First-principles data

crystal, symmetry, theory, result
AgHf(BO3)2, C2/c, r²SCAN, O 2p orbital occupancy per atom 4.9; O 2p-band center vs. VBM (occupied states) -3.54 eV
Ga4GeSe7, Pc, r2SCAN+rVV10, Ga 4s orbital occupancy per atom 1.0; Ga 4s-band center vs. VBM (occupied states) -7.03 eV; Ga 4p orbital occupancy per atom 1.7; Ge 4s orbital occupancy per atom 1.9; Ge 4s-band center vs. VBM (occupied states) -6.26 eV; Ge 4p orbital occupancy per atom 1.9
Lu5Si3, P6_3/mcm, r²SCAN, Lu 5d orbital occupancy per atom 2.1; Lu 5d-band center vs. EF (occupied states) -2.31 eV; Lu 4f orbital occupancy per atom 14; Lu 4f-band center vs. EF (occupied states) -4.89 eV; Si 3p orbital occupancy per atom 3.1; Si 3p-band center vs. EF (occupied states) -2.41 eV
La2SnBi5, Cmmm, r2SCAN+rVV10, La 5d orbital occupancy per atom 2.1; La 4f orbital occupancy per atom 0.2; La 4f-band center vs. EF (occupied states) -1.11 eV; Sn 5s orbital occupancy per atom 1.6; Sn 5s-band center vs. EF (occupied states) -6.86 eV; Sn 5p orbital occupancy per atom 2.4
W2N3, P6_3/mmc, r2SCAN+rVV10, W 5d orbital occupancy per atom 3.9; W 5d-band center vs. EF (occupied states) -4.44 eV; N 2p orbital occupancy per atom 3.9; N 2p-band center vs. EF (occupied states) -4.57 eV
GaPSe2S2, P1, r2SCAN+rVV10, Ga 4s orbital occupancy per atom 1.0; Ga 4s-band center vs. VBM (occupied states) -7.48 eV; Ga 4p orbital occupancy per atom 1.7; P 3p orbital occupancy per atom 2.9; Se 4p orbital occupancy per atom 4.3; Se 4p-band center vs. VBM (occupied states) -2.28 eV
La3Ga2Al9, Immm, r²SCAN, La 5d orbital occupancy per atom 2.4; La 5d-band center vs. EF (occupied states) -2.44 eV; La 4f orbital occupancy per atom 0.2; La 4f-band center vs. EF (occupied states) -1.54 eV; Ga 4s orbital occupancy per atom 1.1; Ga 4s-band center vs. EF (occupied states) -6.58 eV
Y4Ni4In, C2/m, r²SCAN, Y 4d orbital occupancy per atom 2.1; Y 4d-band center vs. EF (occupied states) -2.01 eV; Ni 3d orbital occupancy per atom 8.9; Ni 3d-band center vs. EF (occupied states) -1.89 eV; In 5s orbital occupancy per atom 1.2; In 5s-band center vs. EF (occupied states) -6.17 eV
La2Ta3O8S2, Pnnm, r²SCAN, O 2p orbital occupancy per atom 4.8; O 2p-band center vs. VBM (occupied states) -5.30 eV; S 3p orbital occupancy per atom 4.6; S 3p-band center vs. VBM (occupied states) -3.13 eV
C6H4N2S2, P2_12_12_1, r2SCAN+rVV10, C 2p orbital occupancy per atom 2.7; C 2p-band center vs. VBM (occupied states) -5.36 eV; H 1s orbital occupancy per atom 0.7; H 1s-band center vs. VBM (occupied states) -6.82 eV; N 2p orbital occupancy per atom 3.5; N 2p-band center vs. VBM (occupied states) -3.82 eV
Ca3Ag2In, Cmmm, r²SCAN, Ag 4d orbital occupancy per atom 9.9; Ag 4d-band center vs. EF (occupied states) -4.86 eV; In 5s orbital occupancy per atom 1.6; In 5s-band center vs. EF (occupied states) -5.14 eV; In 5p orbital occupancy per atom 3.2; In 5p-band center vs. EF (occupied states) -1.27 eV
Ce4MgTi3O12, P-1, r2SCAN+U, O 2p orbital occupancy per atom 4.9; O 2p-band center vs. VBM (occupied states) -4.88 eV
SrFeO2Br, C2/m, r2SCAN+U, Fe 3d orbital occupancy per atom 5.7; Fe 3d-band center vs. VBM (occupied states) -5.46 eV; O 2p orbital occupancy per atom 5.2; O 2p-band center vs. VBM (occupied states) -2.36 eV; Br 4p orbital occupancy per atom 5.7; Br 4p-band center vs. VBM (occupied states) -1.90 eV
Hf3Te, I-4, r²SCAN, Hf 5d orbital occupancy per atom 3.2; Hf 5d-band center vs. EF (occupied states) -1.88 eV; Te 5s orbital occupancy per atom 1.5; Te 5s-band center vs. EF (occupied states) -13.54 eV; Te 5p orbital occupancy per atom 4.0; Te 5p-band center vs. EF (occupied states) -5.55 eV
Y2MnC2, C2/m, r²SCAN, Y 4d orbital occupancy per atom 1.9; Mn 3d orbital occupancy per atom 5.6; Mn 3d-band center vs. EF (occupied states) -2.74 eV; C 2p orbital occupancy per atom 3.4; C 2p-band center vs. EF (occupied states) -2.59 eV
Rh4Pt4Sn, I4/mmm, r²SCAN, Rh 4d orbital occupancy per atom 8.3; Rh 4d-band center vs. EF (occupied states) -2.59 eV; Pt 5d orbital occupancy per atom 8.9; Pt 5d-band center vs. EF (occupied states) -3.57 eV; Sn 5s orbital occupancy per atom 1.2; Sn 5s-band center vs. EF (occupied states) -9.05 eV
Sr9Cu2Zn4O14, C2/m, r²SCAN, Cu 3d orbital occupancy per atom 9.5; Cu 3d-band center vs. VBM (occupied states) -1.38 eV; Zn 3d orbital occupancy per atom 9.9; Zn 3d-band center vs. VBM (occupied states) -5.23 eV; O 2p orbital occupancy per atom 5.4; O 2p-band center vs. VBM (occupied states) -2.20 eV
ZrCuZn3, P2_1/m, r²SCAN, Zr 4d orbital occupancy per atom 3.7; Zr 4d-band center vs. EF (occupied states) -1.89 eV; Cu 3d orbital occupancy per atom 9.8; Cu 3d-band center vs. EF (occupied states) -3.30 eV; Zn 3d orbital occupancy per atom 9.9; Zn 3d-band center vs. EF (occupied states) -7.61 eV
Y4SnTe3, Cmmm, r2SCAN+rVV10, Y 4d orbital occupancy per atom 2.1; Y 4d-band center vs. EF (occupied states) -3.16 eV; Sn 5s orbital occupancy per atom 1.3; Sn 5s-band center vs. EF (occupied states) -7.75 eV; Sn 5p orbital occupancy per atom 3.3; Sn 5p-band center vs. EF (occupied states) -2.05 eV
Nb2CrSi2, P4/mbm, r²SCAN, Nb 4d orbital occupancy per atom 4.5; Nb 4d-band center vs. EF (occupied states) -2.58 eV; Cr 3d orbital occupancy per atom 5.0; Cr 3d-band center vs. EF (occupied states) -1.89 eV; Si 3p orbital occupancy per atom 2.8; Si 3p-band center vs. EF (occupied states) -3.95 eV
AuInBi, C2/m, r2SCAN+rVV10, Bi 6s orbital occupancy per atom 1.9; Bi 6s-band center vs. EF (occupied states) -10.78 eV; Bi 6p orbital occupancy per atom 3.2; Bi 6p-band center vs. EF (occupied states) -2.75 eV
Y3MgAgAu2Ga2, Amm2, r²SCAN, Ga 4s orbital occupancy per atom 1.3; Ga 4s-band center vs. EF (occupied states) -6.37 eV; Ga 4p orbital occupancy per atom 2.6; Ga 4p-band center vs. EF (occupied states) -2.46 eV
Sc4Pd3Pt2, C2/m, r²SCAN, Sc 3d orbital occupancy per atom 1.8; Sc 3d-band center vs. EF (occupied states) -2.71 eV; Pd 4d orbital occupancy per atom 9.3; Pd 4d-band center vs. EF (occupied states) -3.33 eV; Pt 5d orbital occupancy per atom 9.0; Pt 5d-band center vs. EF (occupied states) -3.83 eV
perovskite LaInO3, -, r²SCAN, La 5d orbital occupancy per atom 1.1; La 5d-band center vs. VBM (occupied states) -2.12 eV; La 4f orbital occupancy per atom 0.2; La 4f-band center vs. VBM (occupied states) -1.32 eV; In 5s orbital occupancy per atom 0.5; In 5s-band center vs. VBM (occupied states) -4.70 eV
CaFeInO4, Cmcm, r2SCAN+U, Fe 3d orbital occupancy per atom 5.7; Fe 3d-band center vs. VBM (occupied states) -5.08 eV; In 5s orbital occupancy per atom 0.6; In 5s-band center vs. VBM (occupied states) -4.73 eV; In 5p orbital occupancy per atom 0.8; In 5p-band center vs. VBM (occupied states) -3.02 eV
BaSr3Zn3, R-3m, r²SCAN, Ba 5p orbital occupancy per atom 6.0; Ba 5p-band center vs. EF (occupied states) -14.46 eV; Zn 3d orbital occupancy per atom 10; Zn 3d-band center vs. EF (occupied states) -7.43 eV
LaScGeO5, C2/c, r²SCAN, Ge 4s orbital occupancy per atom 0.5; Ge 4s-band center vs. VBM (occupied states) -6.62 eV; Ge 4p orbital occupancy per atom 1.0; Ge 4p-band center vs. VBM (occupied states) -3.85 eV; O 2p orbital occupancy per atom 4.9; O 2p-band center vs. VBM (occupied states) -1.94 eV
CeAgCl5, C2/c, r2SCAN+rVV10, Ag 4d orbital occupancy per atom 9.8; Ag 4d-band center vs. VBM (occupied states) -1.57 eV; Ce 5d orbital occupancy per atom 1.9; Ce 4f orbital occupancy per atom 1.0; Ce 4f-band center vs. VBM (occupied states) -1.38 eV; Cl 3p orbital occupancy per atom 5.3
Tl(NO3)3·3H2O, R-3, r2SCAN+rVV10, H 1s orbital occupancy per atom 0.4; H 1s-band center vs. VBM (occupied states) -6.91 eV; O 2p orbital occupancy per atom 4.6; O 2p-band center vs. VBM (occupied states) -3.28 eV
TmNiGa4, Cmcm, r²SCAN, Ga 4p orbital occupancy per atom 2.1; Ga 4p-band center vs. EF (occupied states) -3.92 eV
Ac2N2Se, C2/c, r²SCAN, Ac 6d orbital occupancy per atom 1.5; Ac 6d-band center vs. VBM (occupied states) -3.34 eV; Ac 5f orbital occupancy per atom 0.4; Ac 5f-band center vs. VBM (occupied states) -2.85 eV; N 2p orbital occupancy per atom 3.5; N 2p-band center vs. VBM (occupied states) -4.13 eV
Rb4PbU3O12, Im-3m, r²SCAN, U 6d orbital occupancy per atom 1.8; U 6d-band center vs. VBM (occupied states) -3.26 eV; U 5f orbital occupancy per atom 2.5; U 5f-band center vs. VBM (occupied states) -2.11 eV; O 2p orbital occupancy per atom 4.6; O 2p-band center vs. VBM (occupied states) -2.26 eV